compound & space group & case & method & remark & result \\
\hline
monoclinic BaPt2Ge2 (barium platinum germanide) & C2/c, monoclinic & - & r2SCAN & - & colour CIELAB (L*) 73; colour CIELAB (a*) 1; colour CIELAB (b*) 4; colour CIELAB (C*) 4 \\
Sc5AgSe4S4 & Imm2 & - & PET-OMat-S (machine-learned potential) & - & bulk modulus 62 GPa \\
tetragonal Mn-Co-Zn compound Mn2CoZn & P4mm, tetragonal & pressurized to 2.5 GPa & LDA & - & magnetic moment 1.54 μB/atom \\
rhombohedral CsYbCl3 (cesium ytterbium chloride) & R-3m, rhombohedral & Rb-on-Cs substitution (Rb_Cs), site fraction 1/7 & r2SCAN & - & substitution energy 0.29 eV \\
rhombohedral Cd5Sn3Se8 (cadmium tin selenide) & R-3m, rhombohedral & (0001) plane strained biaxially by +3%, remaining dimensions unchanged & PBEsol & without LO-TO splitting & highest zone-center phonon 139 cm-1 \\
Mg2Sc2Ti & I4/mmm & +2.25% shear strain between [001] and [110] & PBEsol & - & density of states within about 0.2 eV of the Fermi level 0.872 states/eV per atom; energy relative to the unstrained cell 2.013 meV/atom; shear stress 1.338 GPa \\
hexagonal Sc3Ir3Ge2B & P-62m, hexagonal & - & Ziman's formula (on r²SCAN's electron-phonon coupling, with PBEsol's spin-orbit correction) & - & rise of the phonon-limited resistivity with temperature at 300 K 0.364 % per K \\
Bi7O5F11 & C2 & - & r²SCAN shifted to the HSE06 gap & - & refractive index at long wavelengths 1.98; electronic permittivity 3.93; refractive index at 589 nm 2.03; birefringence at long wavelengths 0.082; birefringence at 589 nm 0.093; Abbe number 32 \\
tetragonal Cu2InGaS4 (copper indium gallium sulfide) & I-4, tetragonal & -1.5% [110] uniaxial strain & PBEsol & - & theoretical smallest direct gap 0.400 eV \\
tetragonal K2TlGaO4 (potassium thallium gallium oxide) & I-4, tetragonal & - & r²SCAN shifted to the HSE06 gap & - & onset of direct absorption at 1 per μm 2.83 eV; theoretical onset above band gap 0.03 eV; onset of direct absorption at 10 per μm 3.45 eV; direct absorption at 589 nm 0.00 per μm; efficiency of an ideal solar cell 0.5 μm thick by direct absorption 6.4 % \\
trigonal BaSbAsO6(11-20) surface & P312, trigonal & 7.7-Å-thick slab & BEEF-vdW & - & surface electron affinity 4.72 eV \\
orthorhombic DyNi(SO4)(OH)3 & Pnma, orthorhombic & - & r²SCAN+U & - & electron density of states mass 27 m_e; effective density of conduction states at 300 K 3.4e+21 per cm³; distance to the next conduction band of its spin 0.00 eV; hole mass 10 m_e; hole density of states mass 11 m_e; effective density of valence states at 300 K 9.2e+20 per cm³ \\
a-Si0.6Hf0.4O2/Ga2AsP & - & - & dielectric-dependent PBE0 & a learned potential made the glass; this method failed its lab check & theoretical insulator gap 7.980 eV \\
arsenopyrite-type RhP2 & P21/c, monoclinic & - & r2SCAN & - & strongest infrared line 317 cm-1; strongest infrared line's intensity 674 km/mol; total infrared intensity 1666 km/mol; highest polar longitudinal frequency 462 cm-1 \\
rhombohedral HgSiF6 & R-3, rhombohedral & - & AM05 & - & theoretical band gap 3.28 eV \\
CsK2InP2 & Ibam & - & r²SCAN+rVV10 & - & volume 33.8 Å³/atom \\
48.1Ta2O5-40ZrO2-11.9SiO2 glass (mol%) & - & - & r²SCAN+rVV10 & a learned potential made the glass & electronic dielectric constant 4.34; static dielectric constant 20.4 \\
orthorhombic Sc-Zr-Cu compound ScZrCu6 & Pmm2, orthorhombic & - & r2SCAN & metallic, and in good metals electrons carry most of the heat & bulk over shear modulus 3.33; longitudinal sound speed 4.91 km/s; transverse sound speed 2.27 km/s; mean sound speed 2.56 km/s; Debye temperature 316 K; minimum lattice thermal conductivity 0.90 W/(m K) \\
elpasolite Cs2NaLaCl6 & - & - & r²SCAN+rVV10 & - & highest NQR line (Cl) 1.26 MHz \\
monoclinic TaTe2 & C2/m, monoclinic & - & r²SCAN+rVV10 & - & elastic constant (C44) 34.7 GPa; elastic constant (C55) 21.3 GPa; elastic constant (C66) 32.9 GPa; elastic constant (C15) 3.0 GPa; elastic constant (C25) 5.3 GPa; elastic constant (C35) 26.5 GPa \\
rhombohedral Cs2K2HgSb2 (cesium potassium mercury antimonide) & R-3m, rhombohedral & - & r²SCAN+rVV10 & - & electron effective mass 0.31 m_e \\
ScGaO3 & R-3 & - & r2SCAN & - & distance to the next valence band 0.06 eV \\
hexagonal CsCoCl3 (cesium cobalt chloride) & P63/mmc, hexagonal & - & r²SCAN+U+rVV10 & - & mean spins with what they induce (Co) 3 μB \\
orthorhombic Nb-Cu-Al compound Nb12CuAl3 & Pmmm, orthorhombic & - & r2SCAN & - & reflectance (450 nm) 57 %; reflectance (550 nm) 60 %; reflectance (633 nm) 63 %; reflectance (650 nm) 63 % \\
rhombohedral Y-Fe-Ga compound Y3Fe7Ga2 & R-3m, rhombohedral & - & r2SCAN & metallic, and in good metals electrons carry most of the heat & bulk over shear modulus 1.49; longitudinal sound speed 5.23 km/s; transverse sound speed 3.12 km/s; mean sound speed 3.45 km/s; Debye temperature 406 K; minimum lattice thermal conductivity 1.0 W/(m K) \\
tetragonal Rb2LaNb2O7Cl & P4/mmm, tetragonal & - & r2SCAN & - & electron density of states mass 1.2 m_e; effective density of conduction states at 300 K 3.2e+19 per cm³; distance to the next conduction band 0.03 eV; hole mass 2.5 m_e; hole density of states mass 9.4 m_e; effective density of valence states at 300 K 7.2e+20 per cm³ \\
HfFeAl4 & Pmma & - & r2SCAN & - & resistivity times mean free path along worst axis 45.8 ×10⁻¹⁶ Ω m² \\
monoclinic HfMoSn2S8 (hafnium molybdenum tin sulfide) & C2/m, monoclinic & pressurized to 0.5 GPa & PBEsol & - & lowest optical phonon at the zone centre (negative if imaginary) -57.95 cm⁻¹ \\
hexagonal Zr2I3Cl3 & P-62m, hexagonal & - & r²SCAN+rVV10 & - & energy above hull 22 meV/atom; cohesive energy 4.12 eV/atom; density 3.98 g/cm³; formation energy with spin-orbit coupling -1.583 eV/atom \\
Li(N2H4)(BH4) & Cc & - & r²SCAN+rVV10 & - & mean Bader basin volume (Li) 3.3 Å³; mean Bader basin volume (B) 3.9 Å³; mean Bader basin volume (N) 14.5 Å³; mean Bader basin volume (H) 7.1 Å³ \\
tetragonal Pt-Co-Pd compound PtCo2Pd & P4mm, tetragonal & - & AM05 & - & volume 12.7 Å³/atom \\
Sc2MgPd4Ga & P4/mmm & - & r2SCAN & - & interband ε2 (3 eV) 8.6; interband ε2 (5 eV) 9.2 \\